Al1 C4 Si1 Ti6 (P-6m2) by PBE => unit cell volume 149.1 Å³, number of formula units Z 1